{"compound": "Ni5GeTe2", "space_group": "#139", "method": "r²SCAN+rVV10", "interband ε2 (3 eV)": 6.3, "interband ε2 (5 eV)": 7.7}
{"compound": "ordered Ga0.25Al0.75", "space_group": "#139", "method": "DFT-r2SCAN", "interband ε2 (3 eV)": 6.1, "interband ε2 (5 eV)": 1.2}
{"compound": "Sc6Mo7", "space_group": "R-3m", "method": "DFT-r2SCAN", "interband ε2 (0.5 eV)": 119, "interband ε2 (0.75 eV)": 79, "interband ε2 (1 eV)": 52, "interband ε2 (1.25 eV)": 35, "interband ε2 (1.5 eV)": 28, "interband ε2 (2 eV)": 23}
{"compound": "Ga5AuY", "space_group": "#123", "method": "DFT-r2SCAN", "interband ε2 (0.5 eV)": 83, "interband ε2 (0.75 eV)": 57, "interband ε2 (1 eV)": 46, "interband ε2 (1.25 eV)": 34, "interband ε2 (1.5 eV)": 28, "interband ε2 (2 eV)": 30}
{"compound": "Zn11CuY", "space_group": "#12", "method": "DFT-r2SCAN", "interband ε2 (3 eV)": 19, "interband ε2 (5 eV)": 5.3}
{"compound": "AlPtCa2", "space_group": "#160", "method": "r²SCAN+rVV10", "interband ε2 (0.5 eV)": 107, "interband ε2 (0.75 eV)": 24, "interband ε2 (1 eV)": 9.7, "interband ε2 (1.25 eV)": 9.1, "interband ε2 (1.5 eV)": 7.6, "interband ε2 (2 eV)": 7.5}
{"compound": "MgTi8S16", "space_group": "P-3m1", "method": "r²SCAN+rVV10", "interband ε2 (3 eV)": 4.2, "interband ε2 (5 eV)": 10}
{"compound": "Sc3RhZn2", "space_group": "Cmmm", "method": "DFT-r2SCAN", "interband ε2 (3 eV)": 10, "interband ε2 (5 eV)": 9.5}
{"compound": "Y3MgSc3Se8", "space_group": "R-3m", "method": "DFT-r2SCAN", "interband ε2 (0.5 eV)": 6.9, "interband ε2 (0.75 eV)": 2.3, "interband ε2 (1 eV)": 2.9, "interband ε2 (1.25 eV)": 4.3, "interband ε2 (1.5 eV)": 2.9, "interband ε2 (2 eV)": 1.5}
{"compound": "CuNb5", "space_group": "#65", "method": "DFT-r2SCAN", "interband ε2 (0.5 eV)": 117, "interband ε2 (0.75 eV)": 76, "interband ε2 (1 eV)": 62, "interband ε2 (1.25 eV)": 45, "interband ε2 (1.5 eV)": 37, "interband ε2 (2 eV)": 26}
{"compound": "PtFeW2", "space_group": "#123", "method": "DFT-r2SCAN", "interband ε2 (3 eV)": 23, "interband ε2 (5 eV)": 12}
{"compound": "AuBiAgSe3", "space_group": "#11", "method": "r²SCAN+rVV10", "interband ε2 (3 eV)": 20, "interband ε2 (5 eV)": 5.1}
{"compound": "Ti3AlO", "space_group": "Cmcm", "method": "DFT-r2SCAN", "interband ε2 (0.5 eV)": 60, "interband ε2 (0.75 eV)": 43, "interband ε2 (1 eV)": 29, "interband ε2 (1.25 eV)": 24, "interband ε2 (1.5 eV)": 22, "interband ε2 (2 eV)": 21}
{"compound": "La2SbSe5", "space_group": "#55", "method": "r²SCAN+rVV10", "interband ε2 (3 eV)": 9.6, "interband ε2 (5 eV)": 11}
{"compound": "Pt3PdTe8", "space_group": "#12", "method": "r²SCAN+rVV10", "interband ε2 (0.5 eV)": 58, "interband ε2 (0.75 eV)": 46, "interband ε2 (1 eV)": 42, "interband ε2 (1.25 eV)": 38, "interband ε2 (1.5 eV)": 35, "interband ε2 (2 eV)": 29}
{"compound": "Sn3Ca4Sr3N2", "space_group": "#65", "method": "DFT-r2SCAN", "interband ε2 (0.5 eV)": 12, "interband ε2 (0.75 eV)": 4.5, "interband ε2 (1 eV)": 5.1, "interband ε2 (1.25 eV)": 9.1, "interband ε2 (1.5 eV)": 13, "interband ε2 (2 eV)": 10}
{"compound": "Al5Co2", "space_group": "#194", "method": "DFT-r2SCAN", "interband ε2 (3 eV)": 16, "interband ε2 (5 eV)": 12}
{"compound": "Co6MoNb", "space_group": "#187", "method": "DFT-r2SCAN", "interband ε2 (3 eV)": 31, "interband ε2 (5 eV)": 9.6}
{"compound": "CsC6", "space_group": "#194", "method": "DFT-r2SCAN", "interband ε2 (0.5 eV)": 1.9, "interband ε2 (0.75 eV)": 1.6, "interband ε2 (1 eV)": 1.5, "interband ε2 (1.25 eV)": 1.1, "interband ε2 (1.5 eV)": 0.60, "interband ε2 (2 eV)": 0.24}
{"compound": "Ir2PrGe2", "space_group": "#129", "method": "DFT-r2SCAN", "interband ε2 (0.5 eV)": 40, "interband ε2 (0.75 eV)": 30, "interband ε2 (1 eV)": 41, "interband ε2 (1.25 eV)": 27, "interband ε2 (1.5 eV)": 26, "interband ε2 (2 eV)": 18}
{"compound": "Ca2TiIr3Ge4", "space_group": "P-4m2", "method": "DFT-r2SCAN", "interband ε2 (0.5 eV)": 52, "interband ε2 (0.75 eV)": 33, "interband ε2 (1 eV)": 32, "interband ε2 (1.25 eV)": 25, "interband ε2 (1.5 eV)": 20, "interband ε2 (2 eV)": 18}
{"compound": "MoNb2Zr", "space_group": "#123", "method": "DFT-r2SCAN", "interband ε2 (0.5 eV)": 102, "interband ε2 (0.75 eV)": 45, "interband ε2 (1 eV)": 30, "interband ε2 (1.25 eV)": 29, "interband ε2 (1.5 eV)": 32, "interband ε2 (2 eV)": 28}
{"compound": "MgAlB4", "space_group": "Pbam", "method": "DFT-r2SCAN", "interband ε2 (0.5 eV)": 8.9, "interband ε2 (0.75 eV)": 9.6, "interband ε2 (1 eV)": 8.4, "interband ε2 (1.25 eV)": 15, "interband ε2 (1.5 eV)": 9.6, "interband ε2 (2 eV)": 13}
{"compound": "BiZnMg", "space_group": "#12", "method": "r²SCAN+rVV10", "interband ε2 (3 eV)": 23, "interband ε2 (5 eV)": 5.4}
{"compound": "ordered In0.375Ga0.625", "space_group": "#123", "method": "DFT-r2SCAN", "interband ε2 (0.5 eV)": 207, "interband ε2 (0.75 eV)": 125, "interband ε2 (1 eV)": 70, "interband ε2 (1.25 eV)": 50, "interband ε2 (1.5 eV)": 31, "interband ε2 (2 eV)": 12}
{"compound": "Ga5Ag2", "space_group": "#12", "method": "DFT-r2SCAN", "interband ε2 (3 eV)": 12, "interband ε2 (5 eV)": 2.8}
{"compound": "Ti4N3", "space_group": "#12", "method": "DFT-r2SCAN", "interband ε2 (0.5 eV)": 42, "interband ε2 (0.75 eV)": 29, "interband ε2 (1 eV)": 26, "interband ε2 (1.25 eV)": 28, "interband ε2 (1.5 eV)": 28, "interband ε2 (2 eV)": 19}
{"compound": "rock-salt EuTe", "space_group": "#225", "method": "r²SCAN+rVV10", "interband ε2 (3 eV)": 4.3, "interband ε2 (5 eV)": 7.2}
{"compound": "RuZrY", "space_group": "#189", "method": "DFT-r2SCAN", "interband ε2 (3 eV)": 20, "interband ε2 (5 eV)": 7.2}
{"compound": "GaPtNiTi", "space_group": "#216", "method": "DFT-r2SCAN", "interband ε2 (3 eV)": 20, "interband ε2 (5 eV)": 9.9}
{"compound": "RhHf2Ge2", "space_group": "#12", "method": "DFT-r2SCAN", "interband ε2 (3 eV)": 13, "interband ε2 (5 eV)": 10}
{"compound": "Zn8Mg3Y", "space_group": "#160", "method": "DFT-r2SCAN", "interband ε2 (0.5 eV)": 140, "interband ε2 (0.75 eV)": 103, "interband ε2 (1 eV)": 63, "interband ε2 (1.25 eV)": 49, "interband ε2 (1.5 eV)": 39, "interband ε2 (2 eV)": 28}